Calculated properties

Crystal	Symmetry	Functional	L*	CIELAB a*	CIE 1976 b* coordinate	C* (CIELAB color)
Mg4Zn3	R-3	r2SCAN meta-GGA	92	-1	-2	2